- Ac3Al2MoO9 (P-3m1): r²SCAN+U shifted to the HSE06 gap refractive index at long wavelengths 2.13, electronic permittivity 4.54, refractive index at 589 nm 2.18, birefringence at long wavelengths 0.005, birefringence at 589 nm 0.007, Abbe number 33
- IrSbAs (P21/c), S on As's site: r²SCAN with HSE06 band edges (remark: further charges may be stable) zero phonon line (hole capture at charge -1) 0.93 eV, relaxation energy (hole capture at charge -1) 0.26 eV, mean phonon energy (hole capture at charge -1) 18 meV, lower bound on the Huang Rhys factor (hole capture at charge -1) 14.8, classical barrier to nonradiative capture (hole capture at charge -1) 0.43 eV, emission peak if radiative (hole capture at charge -1) 0.67 eV
- TiCr₂Mn (F4̄3m): r²SCAN Curie temperature 2000 K, mean field temperature 2870 K, Curie Weiss temperature -2640 K
- Dy₂Cu₂In (P4/mbm): r²SCAN mean Bader basin volume (Dy) 17.5 Å³, mean Bader basin volume (Cu) 20.2 Å³, mean Bader basin volume (In) 28.2 Å³
- BaPdPt (Imma): r²SCAN elastic constant (C11) 163 GPa, elastic constant (C12) 65.0 GPa, elastic constant (C13) 79.1 GPa, elastic constant (C22) 140 GPa, elastic constant (C23) 80.4 GPa, elastic constant (C33) 131 GPa
- body-centered cubic sodium: HSE density of states within about 0.4 eV of the Fermi level 0.405 states/eV per atom
- ordered MgS₀.₂₅Te₀.₇₅ (Cm), (001) biaxial strain, ε = -2%: PBEsol+D3(BJ) computed smallest direct gap 1.901 eV
- PbBi₂NiO₆ (R3): r²SCAN+U field gradient Vzz (Pb) 11.8 ×10²¹ V/m², field gradient's asymmetry (Pb) 0.01, field gradient Vzz (Ni) 0.082 ×10²¹ V/m², field gradient's asymmetry (Ni) 0.80, quadrupole coupling size (Ni) 0.320 MHz, highest NQR line (Ni) 0.176 MHz
- ordered AgGaTe₀.₅S₁.₅ (C2), silver vacancy (V_Ag): HSE (remark: further charges may be stable) transition level above valence band (0/-1) 0.10 eV, transition level below conduction band (0/-1) 1.81 eV
- Hg2P3Cl (C2/c): HSE06 with spin–orbit coupling undoped Seebeck coefficient with scattering by density of states (900 K) -672 μV/K
- KLYF (P2₁/c), yttrium-on-lithium antisite defect (Y_Li): DD-RSH-CAM transition level above valence band (+2/+1) 10.49 eV, transition level below conduction band (+2/+1) 3.20 eV, transition level above valence band (+1/0) 10.77 eV, transition level below conduction band (+1/0) 2.91 eV, transition level above valence band (0/-1) 12.03 eV, transition level below conduction band (0/-1) 1.65 eV
- In2Ta2NbS6 (R32): r²SCAN states at the Fermi level per eV per atom of its element (In 5s) 0.020, states at the Fermi level per eV per atom of its element (In 5p) 0.052, states at the Fermi level per eV per atom of its element (Ta 5d) 0.65, states at the Fermi level per eV per atom of its element (Nb 4d) 0.76, states at the Fermi level per eV per atom of its element (S 3p) 0.068
- Y2Mo2O7 (Fd-3m), -1% biaxial strain in the (001) plane: HSE computed band gap 0.00 eV
- Ba₅In (P4/mmm), (100) in-plane biaxial strain of +2.4%, no out-of-plane cell relaxation: HSE12 lowest optical phonon at the zone centre (negative if imaginary) 19.54 cm⁻¹
- Cr₃Al₂Ge₄ (C2), (201̄) face: r²SCAN work function 4.39 eV
- a-Ge₀.₁Sb₀.₁₁Te₀.₁₂Se₀.₆₇: r²SCAN+rVV10 (remark: a learned potential made the glass) electronic dielectric constant 9.07, static dielectric constant 16.8